Computed values

Measurements on ZnGeN2 (Pna21) find a band gap of 3.3 eV (approximate value). orthorhombic ZnGeN2 (Pna21) was studied in DD-r2SCANH with spin-orbit coupling, where its calculated energy band gap equals 3.74 eV.